At the r2SCAN shifted to the HSE06 gap level, Ba2NbSbO6 (Pmmn, #59) shows a refractive index at long wavelengths of 2.15, an electronic permittivity of 4.60, a refractive index at 589 nm of 2.23, a birefringence at long wavelengths of 0.160, a birefringence at 589 nm of 0.208 and a Abbe number of 19.

According to r2SCAN+rVV10, the (100) facet of Zn6GaAlSb4Te5 (P21, #4) has a surface energy of 0.5 J/m2.

According to HSE, C12H13NO5 (P-1, #2) has a computed least direct gap of 3.72 eV and a computed band gap with spin-orbit coupling of 3.58 eV.

According to DFT-LDA, Si2STeSe2 (Cm) has a volume of 28 Å³/atom.